Within DFT (r2SCAN), Ag2BeSiSe4 (I-4) is found to have a molar heat capacity at constant volume at 50 K of 71.2 J/(mol K), a molar heat capacity at constant volume at 100 K of 120.8 J/(mol K), a molar heat capacity at constant volume at 200 K of 163.2 J/(mol K), a molar heat capacity at constant volume at 298 K of 180.0 J/(mol K), a molar heat capacity at constant volume at 600 K of 194.4 J/(mol K) and a molar heat capacity at constant volume at 1000 K of 197.6 J/(mol K).
Within DFT (r2SCAN), GeNa$_4$SiZn$_2$ (Amm2, orthorhombic) is found to have an energy above the hull (EAH) of 0.0 meV atom⁻¹, an E$_{coh}$ of 2.12 eV per atom, an electronic DOS g(E$_F$) of 0.06 per eV per atom, a γ$_{bare}$ of 1.12 mJ/(mol K²) and a crystal density of 2.95 g/cm3.
AuIn$_2$Sc (P4/mmm, tetragonal) was studied in DFT (r2SCAN), where its energy above the hull (EAH) equals 66 meV atom⁻¹, its E$_{coh}$ equals 3.57 eV per atom, its electronic DOS g(E$_F$) equals 0.44 per eV per atom, its γ$_{bare}$ equals 4.12 mJ/(mol K²), its crystal density equals 9.48 g/cm3 and its ΔE$_f$ with SOC equals -0.520 eV per atom.
Lu5Rh4Ge10 (P4/mbm) was studied in DFT (r2SCAN), where its energy above the hull (EAH) equals 0.0 meV atom⁻¹, its E$_{coh}$ equals 5.11 eV per atom, its electronic DOS g(E$_F$) equals 0.34 per eV per atom, its γ$_{bare}$ equals 15.4 mJ/(mol K²) and its crystal density equals 9.57 g/cm3.